We ran r2SCAN meta-GGA on Pd₆PtTa₂ (No. 12) and found that its Vzz at the Ta nucleus is -2.94 ×10²¹ V/m² and its magnitude of e²qQ/h at the Ta site is 225 MHz.